rhombohedral YFeF6 (yttrium iron fluoride) (#148) by r²SCAN+U => volume of the unit cell (hexagonal axes, 24 atoms) 380.2 Å³
monoclinic K3LiSiO4 (#14) by DFT (r2SCAN) => unit cell volume 1094 Å³, number of atoms in the cell 72, volume per atom 15.20 Å³
orthorhombic Ta2WMoS8 (tantalum tungsten molybdenum sulfide) (#25) by PBE+D3(BJ) => volume of the conventional unit cell (12 atoms) 217.1 Å³
rhombohedral Li2PbTeO6 (#146) by SevenNet-l3i5 (machine-learned potential) => cell volume V (hexagonal axes, 30 atoms) 343.0 Å³
trigonal NbReS2Se2 (#156) by PBE+D3(BJ) => cell volume V 113.6 Å³, number of formula units Z 1
tetragonal Zn2STe (#115) by hybrid DFT (HSE06) => unit cell volume 97.00 Å³, number of formula units Z 1
cubic Ca2ScRuO6 (calcium scandium ruthenium oxide) (#225) by DFT (LDA) (remark: not the ground state; doubtful) => unit cell volume 469.9 Å³, number of atoms in the cell 40
LaYO2(O2) (P21/m) by r²SCAN0 => volume of the conventional unit cell 194.5 Å³, number of formula units Z 2, volume per atom 16.21 Å³
tetragonal Au5Pd intermetallic (#123) by SOGGA => volume of the conventional unit cell (6 atoms) 97.80 Å³
orthorhombic Ti2BC (#38) by DFT (PBEsol) => cell volume V (Z = 2) 77.03 Å³, volume per atom 9.629 Å³
orthorhombic BaPbP2O7 (#62) by DFT (r2SCAN) => unit cell volume (44 atoms) 692.1 Å³
Ni3Sb3Te (P3m1) by DFT (r2SCAN) => cell volume 138.2 Å³, number of formula units Z 1, volume per atom 19.74 Å³
NiAlGe (F-43m) by PET-OMat-S (machine-learned potential) => unit-cell volume (12 atoms) 180.9 Å³, volume per atom 15.07 Å³
orthorhombic LaYCu2Ga6 intermetallic (#38) by r²SCAN+SOC => conventional cell volume 366.6 Å³, number of atoms in the cell 20
cubic Fe12Co3Ni intermetallic (#221) by DFT (PBEsol) => volume of the conventional unit cell (Z = 1) 176.1 Å³
cubic Ta3Pt intermetallic (#223) by DFT (PBEsol) => unit cell volume 135.4 Å³, number of atoms in the cell 8